First-principles data

We ran r²SCAN on intermetallic SrPtCu2 (#59) and found that its bare intraband plasma frequency ħω_p is 3.80 eV, its lowest unscreened intraband plasma energy over electric-field directions is 2.35 eV, its first (lowest) plasmon energy is 6.82 eV, its −ε1/ε2 at 633 nm is 0.31, its solar absorptance of an opaque sample is 43 % and its visible transmittance T_vis at a film thickness of 10 nm is 35 %.

We ran r2SCAN+rVV10 shifted to the HSE06 gap on barium lanthanum gold sulfide (BaLaAuS3) (#63) and found that its computed absorption threshold measured from the band-gap energy is 0.32 eV, its photon energy hν at the 10 per micron onset of direct absorption is 3.35 eV, its direct optical absorption coefficient α at λ = 589 nm is 0.00 per μm and its maximum theoretical PV efficiency for a 0.5-micrometer-thick absorber (direct absorption only) is 6.1 %.

We ran r2SCAN+U on MoWFe2Ba4O12 (#5) and found that its √⟨u_a²⟩ of W at 298 K is 0.057 Å, its r.m.s. amplitude of vibration of tungsten parallel to the b axis at 298 K is 0.056 Å, its root mean square atomic displacement (W, ∥ c, 298 K) is 0.057 Å, its √⟨u_a²⟩ of Mo at 298 K is 0.059 Å, its r.m.s. amplitude of vibration of molybdenum parallel to the b axis at 298 K is 0.059 Å and its root mean square atomic displacement (Mo, ∥ c, 298 K) is 0.059 Å.

When LaLuNi2Al4 (Amm2) is calculated with r²SCAN, the formation enthalpy is -0.60 eV per atom.

We ran r²SCAN on intermetallic SrAg3In (#8) and found that its Im ε_inter at ħω = 0.5 eV is 56, its Im ε_inter at ħω = 0.75 eV is 52, its Im ε_inter at ħω = 1 eV is 43, its Im ε_inter at ħω = 1.25 eV is 39, its Im ε_inter at ħω = 1.5 eV is 27 and its Im ε_inter at ħω = 2 eV is 13.

We ran r²SCAN on palladium copper antimonide (Pd6CuSb) (#123) and found that its computed band gap including spin-orbit coupling is 0.00 eV.

When manganese pyroantimonate (#152) is calculated with r2SCAN+U shifted to the HSE06 gap, the ordinary refractive index at 589 nm is 1.98 and the c-axis refractive index at 589 nm is 1.99.

When hambergite (Be2BO4H) is calculated with r²SCAN, the εs is 4.7.

When rubidium gallium uranium bromide (RbGaUBr6) (#163) is calculated with r2SCAN+U, the U–Br nearest-neighbor distance is 2.80 Å, the Ga–Br nearest-neighbor distance is 3.09 Å and the Rb–Br nearest-neighbor distance is 3.46 Å.

We ran r²SCAN on intermetallic TaCrMn4 (#216) and found that its Im ε_inter at ħω = 3 eV is 20 and its Im ε_inter at ħω = 5 eV is 10.

When intermetallic BaLaAu2Zn2 (#164) is calculated with r²SCAN, the hyperbolic bandwidth is 0.00 eV and the average interband ε₂ between 800 and 2500 nm is 40.

When Hg2WMoN4 (P-6m2) is calculated with SCAN+rVV10, the cell volume per atom is 12.8 Å^3/atom.

When Co2LaSiN (#63) is calculated with HSE06, the computed electronic band gap is 0.00 eV.

When a bilayer with LaOI on top of WS2 is calculated with r2SCAN+rVV10, the interlayer binding energy is 13.1 meV Å⁻², the interlayer distance is 3.61 Å and the potential step due to the interface dipole is -0.0738 eV.

When intermetallic ScFeAl5 (#123) is calculated with PBEsol (remark: doubtful: the average over energy may be far from the value at the Fermi level itself, and can even change the other way), the electronic density of states near the Fermi level (within about 0.4 eV) is 0.442 states/eV per atom.

We ran r²SCAN on intermetallic W4Cr5 (#139) and found that its W–Cr nearest-neighbor distance is 2.61 Å and its NN Cr–Cr separation is 2.62 Å.

We ran r²SCAN on strontium terbium copper sulfide (SrTbCuS3) (#63) and found that its electron DOS mass mde is 0.70 mₑ, its Nc at 300 K is 1.5e+19 per cm³, its energy separation between the two lowest conduction bands is 0.45 eV, its effective mass of holes is 1.1 mₑ, its density of states effective mass of holes is 1.3 mₑ and its valence band effective density of states Nv at 300 K is 3.9e+19 per cm³.

When vanadyl selenite (#14) (at 300 K) is calculated with r2SCAN+U, the frequency below which phonons contribute 50% of κL in 100 nm grains is 82 cm-1 and the frequency below which phonons contribute 90% of κL in 100 nm grains is 449 cm-1.

When ZnCdCe2As2O2 (#115) is calculated with r²SCAN, the electron effective mass is 0.55 mₑ.

When hexagonal Mg(0001) on top of cubic LaCd(111) is calculated with r2SCAN+rVV10, the separation work is 1.45 J m-2, the shortest interatomic distance across the interface is 2.91 Å and the Φ(Mg) − Φ(LaCd) is 0.329 eV.

We ran r2SCAN+rVV10 on a vanadium-for-Bi substitution in rhombohedral bismuth ferrite (1 in 8) and found that its net spin magnetization integrated over the cell is 2 μB and its max. atomic spin moment ms is 3.863 μB.

When yttrium copper silicide (Y2Cu2Si3) (#63) is calculated with r²SCAN, the formation enthalpy is -0.69 eV per atom.

We ran r²SCAN on copper silicide (Cu8Si) (#139) and found that its R at λ = 450 nm is 52 %, its R at λ = 550 nm is 67 %, its R at λ = 633 nm is 82 % and its R at λ = 650 nm is 84 %.

When intermetallic CrNi2Pd (#123) is calculated with r²SCAN, the average spin moment per Cr atom including induced moments is 5.89 μB.